First-principles data

Q: What does hybrid DFT (HSE06) give for an oxygen-site vacancy in triclinic Na2HfSi2O7 (P-1, #2) (crystallographic site 2i, (x, y, z) = (0.32, 0.78, 0.04))?
A: The charge-state transition level (2+/0) referenced to the VBM is 3.51 eV, the charge-state transition level (2+/0) under the CBM is 2.97 eV, the charge-state transition level (0/-) referenced to the VBM is 6.19 eV and the charge-state transition level (0/-) under the CBM is 0.29 eV.

Task: estimate the hybrid DFT (HSE06) result for Sb on Sn's site in Na3Sn2ClF6 (R-3c).
Answer: charge-state transition level (+/0) referenced to the VBM 3.11 eV, charge-state transition level (+/0) under the CBM 1.12 eV, charge-state transition level (0/-) referenced to the VBM 3.32 eV and charge-state transition level (0/-) under the CBM 0.91 eV

Q: What does hybrid DFT (HSE06) give for a strontium antisite on the tin site in orthorhombic strontium stannate (SrSnO3) (Imma, #74) (remark: further charges may be stable; The perfect crystal gains by a distortion that a defect or a carrier set off in another calculation, so it is probably unstable at 0 K, and these numbers are for the undistorted form)?
A: The charge-state transition level (2+/+) referenced to the VBM is 0.31 eV, the charge-state transition level (2+/+) under the CBM is 3.16 eV, the charge-state transition level (+/0) referenced to the VBM is 0.73 eV, the charge-state transition level (+/0) under the CBM is 2.74 eV, the charge-state transition level (0/2-) referenced to the VBM is 1.03 eV and the charge-state transition level (0/2-) under the CBM is 2.44 eV.

Q: What does hybrid DFT (HSE06) give for a manganese substitutional on magnesium in double perovskite lanthanum magnesium titanate?
A: The charge-state transition level (2+/+) referenced to the VBM is 2.20 eV, the charge-state transition level (2+/+) under the CBM is 2.74 eV, the charge-state transition level (+/0) referenced to the VBM is 2.74 eV and the charge-state transition level (+/0) under the CBM is 2.20 eV.

Q: What does DD-RSH-CAM give for Sn on Ga's site in wurtzite GaN (P63mc) (remark: further charges may be stable)?
A: The charge-state transition level (+/0) referenced to the VBM is 3.60 eV and the charge-state transition level (+/0) under the CBM is 0.03 eV.

Q: What does hybrid DFT (HSE06) give for Li vacancy in LiNb3O8 (Cmcm)?
A: The charge-state transition level (3+/-) referenced to the VBM is 1.08 eV and the charge-state transition level (3+/-) under the CBM is 3.07 eV.

Q: What does r²SCAN with HSE06 band edges give for Pt vacancy in PtGeSe (Pca21) (remark: further charges may be stable)?
A: The charge-state transition level (2+/0) referenced to the VBM is 0.39 eV and the charge-state transition level (2+/0) under the CBM is 0.46 eV.

Task: estimate the r²SCAN with HSE06 band edges result for a lithium substitutional on calcium in orthorhombic CaY2S4 (Pnma, #62) (remark: further charges may be stable).
Answer: charge-state transition level (3+/+) referenced to the VBM 0.27 eV, charge-state transition level (3+/+) under the CBM 2.19 eV, charge-state transition level (+/-) referenced to the VBM 0.30 eV and charge-state transition level (+/-) under the CBM 2.17 eV

Task: estimate the hybrid DFT (HSE06) result for a gold substitutional on aluminum in Al50N50 glass (site average) (remark: this method failed its lab check in oxides; a learned potential made the glass).
Answer: charge-state transition level (0/2-) referenced to the VBM 1.51 eV and charge-state transition level (0/2-) under the CBM 2.00 eV

Task: estimate the DD-RSH-CAM result for a lithium substitutional on magnesium in β-magnesium sulfate (remark: further charges may be stable).
Answer: charge-state transition level (0/-) referenced to the VBM 2.74 eV and charge-state transition level (0/-) under the CBM 8.10 eV

Q: What does hybrid DFT (HSE06) give for a silicon substitutional on boron in tetragonal Cu2AlBSe4 (I-4, #82)?
A: The charge-state transition level (+/-) referenced to the VBM is 1.80 eV and the charge-state transition level (+/-) under the CBM is 0.83 eV.

Task: estimate the PBE0 result for the complex formed by a scandium substitutional on hafnium and a tantalum substitutional on hafnium in ordered Hf0.5Zr0.5O2 (Pc, #7) (compositionally ordered alloy).
Answer: charge-state transition level (+/0) referenced to the VBM 0.96 eV and charge-state transition level (0/-) referenced to the VBM 5.21 eV